DFT results

DFT (r2SCAN) gives La2Rh3CuP4 (P-4m2) an elastic constant (C11) of 231 GPa, an elastic constant (C12) of 95.6 GPa, an elastic constant (C13) of 109 GPa, an elastic constant (C33) of 227 GPa, an elastic constant (C44) of 77.0 GPa and an elastic constant (C66) of 45.5 GPa.

DFT (r2SCAN) predicts that CsTiTa2S6 (P63/mcm) has a shear modulus of 17 GPa and a Young's modulus of 44 GPa.

r²SCAN with HSE06 band edges predicts that Ce on In's site in InGa3N4 (P-43m) (in equilibrium with the phases into which the crystal would decompose) (remark: further charges may be stable) has a formation energy with Fermi level at valence band top (charge +1) of 0.11 eV and a formation energy with Fermi level at valence band top (charge 0) of 1.65 eV.

r²SCAN shifted to the HSE06 gap gives GaCdAgF₆ (P3̄1c) a refractive index at long wavelengths of 1.52, an electronic permittivity of 2.32, a refractive index at 589 nm of 1.53, a birefringence at long wavelengths of 0.022, a birefringence at 589 nm of 0.023 and a Abbe number of 57.

r²SCAN+rVV10 gives Sb-121 Moessbauer spectrometry of antimony pentafluoride (C2/c) an isomer shift against InSb (Sb) of 9.05 mm/s, a quadrupole coupling (Sb) of -14.72 mm/s, a field gradient Vzz (Sb) of 33.6 ×10²¹ V/m² and a field gradient's asymmetry (Sb) of 0.01.

DFT (r2SCAN) gives GaCo₄Mn₃ (I4/mmm) a states at the Fermi level per eV per atom of its element (Mn 3d) of 0.63, a states at the Fermi level per eV per atom of its element (Co 3d) of 0.63, a states at the Fermi level per eV per atom of its element (Ga 4s) of 0.029 and a states at the Fermi level per eV per atom of its element (Ga 4p) of 0.15.

DFT (r2SCAN) predicts that Al₅Cu₂Sr (Immm) has a states at the Fermi level per eV per atom of its element (Sr 4d) of 0.26, a states at the Fermi level per eV per atom of its element (Cu 3d) of 0.065 and a states at the Fermi level per eV per atom of its element (Al 3p) of 0.23.

GAM predicts that NbTlNa₂O₄ (I4̄2m) (ε_biax = -2% in the (001) plane) has a static permittivity of 17.

DFT (r2SCAN) gives the GaCr₂(110) surface (I4/mmm) a work function of 4.7 eV.

N12 gives CoZr₄ (Ibam) a density of states within about 0.2 eV of the Fermi level of 1.377 states/eV per atom.

r²SCAN shifted to the HSE06 gap predicts that Ba2Sc2O5 (Pnma) has a refractive index at long wavelengths of 1.94, an electronic permittivity of 3.77, a refractive index at 589 nm of 1.98, a birefringence at long wavelengths of 0.021, a birefringence at 589 nm of 0.023 and a Abbe number of 34.

r²SCAN+rVV10 gives AgAsSe₂ (P3m1) a band centre from the valence band top (filled shells, Se 4p) of -3.48 eV.

DFT (r2SCAN) gives Cu2Sb-type manganese aluminum germanide (P4/nmm) a permittivity at 633 nm (ε1) of 4.8 and a permittivity at 633 nm (ε2) of 17.

r²SCAN+rVV10 gives Rb2MgI4 (Pnma) (no spin) an energy of formation of -1.5 eV/atom.

DFT (r2SCAN) predicts that carlfriesite (CaTe₃O₈) has an energy of formation of -1.5 eV/atom.

DFT (r2SCAN) gives Ga₄Pd₂Mg (P4₂/mnm) a resistivity times mean free path along worst axis of 16.1 ×10⁻¹⁶ Ω m².